Simulation summary

formula & symmetry & system & functional & result \\
\hline
Na4WO2N2 & P-1 & - & r2SCAN shifted to the HSE06 gap & index of refraction at 33° to the b-axis for a wavelength of 589 nm 1.79; n(589 nm) at 30° from c 1.90; refractive index at 589 nm in a direction 51° from the a axis 2.02 \\
SrCu2O2 & I41/amd, No. 141 & - & r2SCAN shifted to the HSE06 gap & ordinary refractive index at 589 nm 2.38; refractive index along the c axis at 589 nm 2.30 \\
V3B2 & P4/mbm, No. 127 & +1.6% equibiaxial strain in (001) & DFT (r2SCAN) & refractive index n (λ = 589 nm) 3.629; refractive index n (λ = 193 nm) 1.667 \\
PbPdTeO6 & P-31c, No. 163 & - & r2SCAN shifted to the HSE06 gap & ordinary refractive index at 589 nm 2.66; refractive index along the c axis at 589 nm 2.52 \\
Ba3SrY8Cu4O20 & Pm, No. 6 & - & r2SCAN shifted to the HSE06 gap & refractive index along the a axis at 589 nm 1.97; refractive index at 589 nm for light polarized along b 2.04; refractive index along the c axis at 589 nm 2.07 \\
La(CN2)F & P21/m, No. 11 & - & r2SCAN shifted to the HSE06 gap & n(589 nm) at 41° from c 1.83; refractive index at 589 nm for light polarized along b 1.85; refractive index at 589 nm in a direction 27° from the a axis 2.43 \\
AuSc2NpO8 & C2/m, No. 12 & - & r2SCAN shifted to the HSE06 gap & refractive index at 589 nm in a direction 26° from the a axis 2.17; n(589 nm) at 33° from c 2.44; refractive index at 589 nm for light polarized along b 2.48 \\
C8H16Cl3N4S2Sb & P-1, No. 2 & - & r2SCAN+rVV10 shifted to the HSE06 gap & index of refraction at 48° to the b-axis for a wavelength of 589 nm 1.85; n(589 nm) at 39° from c 1.93; refractive index at 589 nm in a direction 27° from the a axis 1.95 \\
C11H16O2 & P21, No. 4 & - & r2SCAN+rVV10 shifted to the HSE06 gap & refractive index at 589 nm for light polarized along b 1.63; refractive index at 589 nm in a direction 39° from the a axis 1.73; n(589 nm) at 28° from c 1.77 \\
TlCrGeCl6 & P312, No. 149 & - & r2SCAN+U+rVV10 shifted to the HSE06 gap & ordinary refractive index at 589 nm 2.11; refractive index along the c axis at 589 nm 2.07 \\
potassium hexafluorophosphate (KPF6) & R-3, No. 148 & - & r2SCAN shifted to the HSE06 gap & ordinary refractive index at 589 nm 1.38; refractive index along the c axis at 589 nm 1.39 \\
GdCrPoO6 & P-31c, No. 163 & - & r2SCAN shifted to the HSE06 gap & ordinary refractive index at 589 nm 3.70; refractive index along the c axis at 589 nm 2.23 \\